Calculated properties

Task: estimate the TM result for the neutral Mg$_{In}$ defect in In$_2$AuLa$_3$Mg$_3$ (P31m, trigonal) (27-atom supercell, referenced to the pure elements) (remark: doubtful: it includes the strain energy of another functional's geometry).
Answer: formation enthalpy 1.28 eV

Q: What does MACE-MPA-0 (machine-learned potential) give for Sn$_4$HfS$_7$Se$_3$ (P3m1, trigonal) (remark: doubtful: it includes the strain energy of another functional's geometry)?
A: The formation energy from the elements is -0.58 eV per atom.

Q: What does PET-OMAD-S (machine-learned potential) give for Sc2SeI4 (I4/mmm)?
A: The lowest zone-centre optic mode frequency (negative when imaginary) is -89.28 cm-1.

Task: estimate the r2SCAN meta-GGA result for MgCu$_6$O$_8$ (Fm$\bar{3}$m, cubic).
Answer: total magnetic moment per atom 0.13 μ_B/atom

Q: What does B3LYP give for PbFeO(BO3) (Pnma)?
A: The spin magnetic moment of Fe is 3.92 μB.

Task: estimate the r²SCAN and HSE06 result for samarium nickel aluminum sulfide (Sm$_3$NiAlS$_7$) (P6$_3$).
Answer: largest ω$_{LO}$ among the polar modes 498 cm-1

Task: estimate the HSEsol result for Sn$_6$SiO$_8$ (P6$_3$mc, hexagonal).
Answer: computed smallest valence-to-conduction band separation at the same k-point 2.39 eV, crystal density 5.43 g/cm3 and energy above the convex hull of competing phases 65 meV/atom

Q: What does r²SCAN with HSE06 band edges give for the V$_{P}$ defect in ordered Ga$_{0.75}$Al$_{0.25}$P (I$\bar{4}$2m, tetragonal) (remark: further charges may be stable)?
A: The transition level ε(3+/1+) measured from the VBM is 0.16 eV, the transition level ε(3+/1+) measured down from the CBM is 2.13 eV, the transition level ε(1+/0) measured from the VBM is 1.29 eV, the transition level ε(1+/0) measured down from the CBM is 0.99 eV, the transition level ε(0/1-) measured from the VBM is 1.31 eV and the transition level ε(0/1-) measured down from the CBM is 0.98 eV.

Task: estimate the HSE06 hybrid DFT result for F on O's site next to a vacancy of Hf in HfSiO4 (I41/amd) (remark: the host may rearrange around F_O–v_Hf(+1)).
Answer: metastable transition level ε(1+/0) measured from the VBM 1.52 eV and metastable transition level ε(1+/0) measured down from the CBM 5.72 eV

Q: What does r²SCAN+U give for FeCuRb$_2$Cl$_6$ (Fm$\bar{3}$m, cubic)?
A: The size of the Cu NMR quadrupolar coupling C$_Q$ is 6.64 MHz, the position of the highest-frequency peak in the copper NQR spectrum is 3.32 MHz, the electric field gradient V$_{zz}$ at Fe is 0.043 ×10²¹ V/m², the Fe-site field-gradient asymmetry parameter is 0.00, the electric field gradient V$_{zz}$ at Cl is 16.2 ×10²¹ V/m² and the Cl-site field-gradient asymmetry parameter is 0.00.

Task: estimate the r2SCAN meta-GGA result for Ga$_3$Pd$_4$Mg$_2$ (C2/m, monoclinic).
Answer: ω$_p$ 5.87 eV, rms Fermi velocity ⟨v_F²⟩^(1/2) 7.78 ×10⁵ m/s, ρ$_0$ × λ 12.1 ×10⁻¹⁶ Ω m², minimum plasma frequency 4.99 eV, max. plasma freq. 6.76 eV and ρλ product along the best axis 9.60 ×10⁻¹⁶ Ω m²

Task: estimate the r2SCAN meta-GGA result for Rh$_4$ZrSc$_5$ (P4/mmm, tetragonal).
Answer: total magnetic moment per atom 0.00 μ_B/atom